DFT results

GaAlSb2 (space group I-42d) by r2SCAN+rVV10 -> cell volume 461.1 Å³, number of formula units Z 4, volume per atom 28.82 Å³
Mo2Se3S (space group P-1) by HSE06+D3(BJ) -> cell volume 229.6 Å³, number of atoms in the cell 12
CsRbLi4I6 (space group C2/m) by PET-MAD-S 1.6 (machine-learned potential) -> cell volume (Z = 2) 866.5 Å³
RbAlS2 (space group C2/c) by GGA-PBEsol -> cell volume 442.1 Å³, number of atoms in the cell 16, volume per atom 27.63 Å³